Simulation summary

r²SCAN gives monoclinic ZnSiO3 pyroxene a 1D u_rms(Zn) at 0 K of 0.044 angstrom, a 1D u_rms(Si) at 0 K of 0.041 angstrom and a 1D u_rms(O) at 0 K of 0.056 angstrom.

r2SCAN+rVV10 gives K2NiVS4 (Fddd) a 1D u_rms(K) at 0 K of 0.068 angstrom, a 1D u_rms(Ni) at 0 K of 0.051 angstrom, a 1D u_rms(V) at 0 K of 0.044 angstrom and a 1D u_rms(S) at 0 K of 0.059 angstrom.